DFT results

Calculations on SrHo2O4 (Pnma) with r²SCAN (remark: 4f levels left out) yield a dE_g/dP of -4.9 meV/GPa, a calculated derivative of the band gap with respect to ln V of 0.61 eV, a calculated derivative of the smallest direct gap with respect to ln V of 0.61 eV and a bulk modulus of elasticity of 124 GPa. With r2SCAN+rVV10, we obtain for LaBiSe3 (P21/m) (T = 300 K) a size of cubic forces relative to harmonic forces in per cent for classical thermal motion of 20, a percentage of the inverse lifetime of heat-carrying phonons due to four-phonon collisions of 6 and a percentage of lattice thermal conductivity from wave-like tunnelling of 14. Calculations on Ag3PO4 (C2/c) with r2SCAN with spin–orbit coupling (remark: The undoped crystal's own electrons and holes change the coefficient by 10 μV/K or more up to 10¹⁸ per cm³ at 600 K and up to 10¹⁹ at 900 K, and the second set's often at heavier doping and lower temperature too. Those values, of which some even have their sign reversed, hang on the gap, and on giving electrons and holes the same relaxation time. r2SCAN usually makes a gap too narrow. HSE06 gives these bands a gap of 1.76 eV) yield an undoped electrical conductivity over relaxation time at 600 K of 0.0047 ×10¹⁸ per Ω m s and an undoped electrical conductivity over relaxation time at 900 K of 0.097 ×10¹⁸ per Ω m s. Calculations on K2Mg3O4 (C2/c) with r²SCAN yield an effective mass of electrons at an angle of 13° to the crystallographic c axis of 0.40 m₀ and a conduction-band effective mass normal to that direction of 0.43 m₀. With LDA, we obtain for the (001) facet of BaPd2In (Pmmn) an electron work function of 2.4 eV. With r²SCAN, we obtain for L21 Ru2MnGe a logarithmic derivative of the magnetic moment with respect to volume of 0.76 and a bulk modulus of elasticity of 236 GPa. Calculations on Co2Ni (C2/m) with r²SCAN yield a modulus of rigidity (G) of 93.0 GPa, an E of 245 GPa, a Poisson's ratio σ of 0.32, a theoretical density of 9.22 g/cm^3, a bulk modulus of elasticity of 225 GPa and a universal anisotropy index A^U of 0.35. With r²SCAN, we obtain for Sc6Rh2Pd (Fmmm) an electron population outside the atomic regions per formula unit of 0.30. Calculations on CaNi5N4 (Pmm2) with r²SCAN yield a theoretical density of 4.27 g/cm^3, an energy relative to competing phases of 159 meV/atom, an E_coh of 4.52 eV per atom and a N(E_F) of 0.59 per eV per atom. With r²SCAN, we obtain for Li15Au4 (I-43d) a ⟨V_Bader⟩(Li) of 4.0 Å³ and a ⟨V_Bader⟩(Au) of 63.0 Å³. With r2SCAN+rVV10, we obtain for Cs2Pd3S4 (Fmmm) (T = 600 K) a size of cubic forces relative to harmonic forces in per cent for classical thermal motion of 28, a percentage of the inverse lifetime of heat-carrying phonons due to four-phonon collisions of 21 and a percentage of lattice thermal conductivity from wave-like tunnelling of 7. Calculations on LaGaAl3 (I4mm) with r²SCAN yield a modulus of rigidity (G) of 34.4 GPa, an E of 89.5 GPa, a Poisson's ratio σ of 0.30, a theoretical density of 4.65 g/cm^3, a bulk modulus of elasticity of 75.5 GPa and a universal anisotropy index A^U of 0.40.